Simulation summary

Q: What does DFT-PBE give for Li5MnO4 (C2/m, No. 12)?
A: The theoretical density is 2.57 g/cm³, the E_compound − E_competing phases is 12 meV atom⁻¹ and the atomization energy per atom is 4.30 eV per atom.

Q: What does DFT-PBEsol give for HfTiSi2 (P4/mmm, No. 123)?
A: The phonon resistivity ρ_ph perpendicular to c at T = 300 K is 56.90 uOhm cm, the ρ_ph(300 K) along c is 53.21 uOhm cm, the total EPC strength λ is 0.301 and the electron mean free path at 300 K is 8.445 nm.

Task: estimate the DFT (r2SCAN) result for BaTh6Pt3 (P63mc, No. 186).
Answer: ΔH_f -0.64 eV per atom

Task: estimate the VASP (PBEsol with hybrid band edges) result for AlSb:Zn (N_Zn = 10^18.85 cm⁻³, T_growth = 550 °C, anion share = 0).
Answer: log₁₀(p/cm⁻³) 18.85, acceptor binding energy 0.0335 eV, log10 of the compensating charge density in e/cm³ 16.1 and dopant supersaturation 0.00909 eV

Task: estimate the r2SCAN+rVV10 result for Ag3ICl2 (Cmcm, No. 63).
Answer: ΔH_f -0.52 eV per atom

Task: estimate the DFT-PBEsol result for WSiC2 (P3m1, No. 156) (on the lattice of WAlC2).
Answer: density of states N(E) averaged over approximately E_F ± 0.2 eV 0.325 states/eV per atom, ⟨v_F⟩ 3.829 10⁵ m/s, polarization-averaged intraband plasma energy 3.552 eV, intraband plasma energy for polarisation parallel to the basal plane 3.578 eV, ħω_p,c 3.499 eV and product of resistivity and electron mean free path, averaged over directions 19.64 10⁻¹⁶ Ω m²

Q: What does DFT (r2SCAN) give for CuGaAl (F-43m) (wavelength: 350, thickness: 10)?
A: The minimum plasma energy over polarizations is 8.41 eV, the middle principal plasma frequency normalised by the highest is 1, the reflectance at 350 nm is 76 %, the −ε_1/ε_2 at 350 nm is 1.48, the lightness L* is 72 and the CIELAB a* is 5.

Q: What does DFT-PBEsol give for HfTaC2 (P-3m1)?
A: The average volume per atom is 12.2 A^3/atom.

Q: What does r2SCAN+rVV10 give for Mg(HSO4)2·H2O (C2/c, No. 15)?
A: The calculated band-gap energy is 6.29 eV.

Task: estimate the r2SCAN+rVV10 result for antiperovskite Na3OI.
Answer: ΔH_f -1.44 eV per atom

Task: estimate the PET-OMAD-S (machine-learned potential) result for SrAg2Si2 (I4/mmm).
Answer: VRH shear modulus G 44.44 GPa, Hill Young's modulus E_H 112.0 GPa, single-crystal elastic constant C11 135.3 GPa, single-crystal elastic constant C12 28.33 GPa, single-crystal elastic constant C13 60.85 GPa and single-crystal elastic constant C33 133.7 GPa

Q: What does DFT-PBE give for Sr2PtSeO6 (C2/m, No. 12) (remark: doubtful)?
A: The average electron effective mass is 0.88 m₀.